Calculated properties

Crystal & Space group & Theory & Electric field gradient V$_{zz}$ at Sc [×10²¹ V/m²] & Quadrupole asymmetry parameter for scandium & Modulus of the scandium nuclear quadrupole coupling e²Qq/h [MHz] & Position of the highest-frequency peak in the scandium NQR spectrum [MHz] & Electric field gradient V$_{zz}$ at Mg [×10²¹ V/m²] & Quadrupole asymmetry parameter for magnesium \\
\hline
Sc2MgPt2 & P4/mbm & r2SCAN & 2.97 & 0.17 & 15.8 & 3.38 & 2.10 & 0.00 \\